1. P63/mmc Hf(0001) on Cmc21 Ca3Ti2O7(100): r2SCAN+rVV10 shortest nearest-neighbor distance across the interface 2.02 Å, interface dipole potential 3.07 eV
2. Fd-3m silicon (100) with a Pm-3m strontium titanate (100) overlayer: r2SCAN+rVV10 shortest nearest-neighbor distance across the interface 1.73 Å, interface dipole potential -3.86 eV
3. Fd-3m zinc gallate (100) with a Fm-3m titanium nitride (100) overlayer: r2SCAN+rVV10 shortest nearest-neighbor distance across the interface 1.74 Å, interface dipole potential -2.11 eV
4. Pm-3m KHgF3 (110) with a Fd-3m NdPt2 (110) overlayer: r2SCAN+rVV10 shortest nearest-neighbor distance across the interface 2.15 Å
5. P21212 Pd7Se4(010) on P21/m TiS3(101): r2SCAN+rVV10 shortest nearest-neighbor distance across the interface 2.29 Å
6. Fm-3m Th(110) on P63mc AlN(11-20), fit 3: r2SCAN+rVV10 shortest nearest-neighbor distance across the interface 2.28 Å, interface dipole potential -0.484 eV
7. R3m germanium telluride (11-20) with an Im-3m tungsten (100) overlayer: r2SCAN+rVV10 shortest nearest-neighbor distance across the interface 2.50 Å, interface dipole potential -0.10 eV
8. P-4m2 AlInAs2 (100) [zincblende (110)] with a C2/c Cu6Sn5 (100) overlayer: r2SCAN+rVV10 shortest nearest-neighbor distance across the interface 2.36 Å, interface dipole potential -0.07 eV
9. Cm AlGa3N4 (010) [wurtzite (11-20)] with an I4/mcm Cr5B3 (001) overlayer: r2SCAN+rVV10 shortest nearest-neighbor distance across the interface 1.96 Å, interface dipole potential 0.46 eV
10. P-4m2 AlInAs2 (001) [zincblende (100)] with an I4/mmm titanium trialuminide (001) overlayer: r2SCAN+rVV10 shortest nearest-neighbor distance across the interface 2.53 Å, interface dipole potential 0.347 eV
11. R-3m PtCoO2(01-12) on Amm2 BaTiO3(010): r2SCAN+rVV10 shortest nearest-neighbor distance across the interface 1.88 Å, interface dipole potential 1.27 eV
12. Pn-3m SiC2N4 (110) with a Pm-3m lead titanate (110) overlayer: r2SCAN+rVV10 shortest nearest-neighbor distance across the interface 1.59 Å, interface dipole potential -0.82 eV
13. F-43m silicon carbide (100) with a Fd-3m zinc gallate (100) overlayer, lattice match 2: r2SCAN+rVV10 shortest nearest-neighbor distance across the interface 1.75 Å, interface dipole potential -1.58 eV
14. Fd-3m Bi2Ir2O7(110) on F-43m ZnTe(110): r2SCAN+rVV10 shortest nearest-neighbor distance across the interface 1.88 Å, interface dipole potential 0.52 eV
15. P-1 HZO (101) [baddeleyite (-101)] with a Pbcn dimolybdenum carbide (010) overlayer: r2SCAN+rVV10 shortest nearest-neighbor distance across the interface 2.00 Å, interface dipole potential 1.27 eV
16. Fm-3m Al(110) on P63/mmc Mg3BN3(10-10): r2SCAN+rVV10 shortest nearest-neighbor distance across the interface 1.84 Å, interface dipole potential 1.44 eV